{"formula": "Cmcm BaZnOS(010) on I-42d CuInS2(101)", "xc": "r2SCAN+rVV10", "W_sep [J m⁻²]": 0.774, "shortest film–substrate distance [Å]": 2.56, "interface dipole Δ [eV]": -1.15}
{"formula": "W3MoS5Se3", "sg": "P3m1, no. 156", "xc": "HISS", "calculated energy band gap [eV]": 1.11}
{"formula": "Ti6Sn2P (11-20)", "sg": "P-62m, no. 189", "case": "Ti-terminated, with 2 Ti beneath", "xc": "r2SCAN", "work function φ [eV]": 3.89}
{"formula": "BaSr2MgSi2O8", "sg": "P-3m1, no. 164", "case": "N_O defect, crystallographic site 6i, (x, y, z) = (0.18, 0.82, 0.68)", "xc": "r2SCAN with HSE06 band edges", "emission FWHM at 300 K for electron capture in charge state 0 [eV]": 0.77}